{"formula": "HfRuSi", "sg": "Pnma", "xc": "LDA", "unit cell volume [Å³]": 182.4, "number of formula units Z": 4, "volume per atom [Å³]": 15.20}
{"formula": "HfO2", "sg": "P42/nmc", "xc": "r2SCAN", "unit cell volume (Z = 2) [Å³]": 66.57}
{"formula": "Ba2Bi", "sg": "I4/mmm", "xc": "r2SCAN", "unit cell volume (12 atoms) [Å³]": 545.8, "volume per atom [Å³]": 45.48}
{"formula": "Y2RePt3Si4", "sg": "P-4m2", "xc": "r²SCAN+SOC", "unit cell volume [Å³]": 170.5, "number of formula units Z": 1}
{"formula": "NbAl5", "sg": "P6322", "xc": "PBEsol", "unit cell volume (Z = 2) [Å³]": 192.4}
{"formula": "H2S·2HF", "sg": "P1", "xc": "r²SCAN+rVV10", "unit cell volume [Å³]": 88.69, "number of formula units Z": 1, "volume per atom [Å³]": 12.67}
{"formula": "RbAgF2", "sg": "R-3m", "xc": "PET-OMat-S (machine-learned potential)", "unit cell volume (hexagonal axes, 12 atoms) [Å³]": 319.6}
{"formula": "KLiTe2", "sg": "I-4m2", "xc": "r²SCAN+rVV10", "unit cell volume (8 atoms) [Å³]": 255.9}
{"formula": "Ga5AlN6", "sg": "R3", "xc": "PBEsol", "unit cell volume (hexagonal axes, Z = 3) [Å³]": 404.1}
{"formula": "BaV2SnO6", "sg": "P4/mmm", "xc": "r2SCAN", "unit cell volume (Z = 1) [Å³]": 118.3}
{"formula": "NiWO4", "sg": "P-421m", "xc": "r²SCAN+U", "unit cell volume (Z = 2) [Å³]": 129.6}
{"formula": "RbCuS", "sg": "P63/mmc", "xc": "PBE", "unit cell volume [Å³]": 144.2, "number of formula units Z": 2}
{"formula": "VMnCoPt", "sg": "Pmmm", "xc": "LDA", "unit cell volume (Z = 1) [Å³]": 46.94, "volume per atom [Å³]": 11.74}
{"formula": "CdSiO3", "sg": "Pnma", "xc": "r2SCAN", "unit cell volume [Å³]": 184.4, "number of atoms in the cell": 20}
{"formula": "Li8ScO6", "sg": "R-3", "xc": "r2SCAN", "unit cell volume (hexagonal axes) [Å³]": 391.5, "number of formula units Z": 3}
{"formula": "Zr2TaNb5Se12", "sg": "P1", "xc": "MACE-MPA-0+D3(BJ) (machine-learned potential)", "unit cell volume (20 atoms) [Å³]": 460.8, "volume per atom [Å³]": 23.04}